Calculated properties

crystal; space group; theory; remark; result
Mn3NiAl4; Pmmm; r2SCAN meta-GGA; -; net magnetic moment 0.00 μB per formula unit
Sc2FeCu; Fm-3m; r2SCAN meta-GGA; -; magnetic moment 0.00 μB/formula unit
Y2(CO3)3; C2; r2SCAN meta-GGA; -; magnetic moment 0.00 μB/formula unit
MnTaO4; Cmmm; r2SCAN meta-GGA; -; net magnetic moment per formula unit 0.00 μB
TaNbO4; C2/m; HSE06 hybrid DFT; -; magnetic moment per formula unit 0.00 μB
HoGaPO; P6_3/mmc; r2SCAN meta-GGA; 4f moments left out; net magnetic moment 0.00 μB/formula unit
Mn2OTe; P-6m2; DFT (PBE); -; total spin moment 0.00 μB per formula unit
NiAu2Pb3Bi3; P-62m; r2SCAN meta-GGA; -; magnetic moment per formula unit 0.00 μB
Nb6IrSi; P-4m2; r2SCAN meta-GGA; -; total spin moment 0.00 μB/formula unit
ScAuSi; P63mc; r2SCAN meta-GGA; -; net magnetic moment 0.00 μB/formula unit
TlBr2; I-42m; vdW-DF-cx; -; net magnetic moment 0.00 μB/formula unit
TmNi4In; F-43m; DFT (PBE); 4f moments left out; net moment 0.00 μB/formula unit
ScIn(PO4)2; I-4m2; HSE06 hybrid DFT; -; net magnetic moment 0.00 μB per formula unit
cubic TlCdF3; -; HSEsol; -; total magnetic moment per formula unit 0.00 μB
PuBr3; P63/m; r2SCAN meta-GGA; another spin order may be lower; magnetic moment 5.0 μB per formula unit
AcAu2; P6/mmm; r2SCAN meta-GGA; -; magnetic moment per formula unit 0.00 μB
InSiTe3; R-3; r2SCAN+rVV10; -; magnetic moment 0.00 μB per formula unit
RaIn2Sb2; P-6m2; r2SCAN+rVV10; -; net magnetic moment per formula unit 0.00 μB
Ac4Co3FeO12; P-1; r2SCAN+U; -; net moment per formula unit 9.0 μB
SrNi2Pt3; P6/mmm; r2SCAN meta-GGA; -; total spin moment 0.00 μB/formula unit
YbMgBi2; P4/nmm; r2SCAN meta-GGA; the magnetic order is undecided; magnetic moment per formula unit 0.09 μB
GdTaO4; I41/a; r2SCAN meta-GGA; other calculations of this phase find no net moment; net moment per formula unit 7.00 μB
BaSrPb2Cd4O8; I4/mmm; r2SCAN meta-GGA; -; magnetic moment per formula unit 0.00 μB
Al5O3N3; Pmm2; r2SCAN meta-GGA; -; total spin moment 0.00 μB/formula unit